Calculated properties

- Zn2VWO6 (space group P21/c): r²SCAN+U absolute value of the nuclear quadrupole coupling constant of vanadium 7.44 MHz, frequency of the uppermost V NQR line 1.48 MHz, V_zz(W) 15.9 ×10²¹ V/m², asymmetry parameter of the electric field gradient at W 0.59
- ClK₃O₄ (space group Immm, No. 71): r²SCAN V/N 21.1 Å^3/atom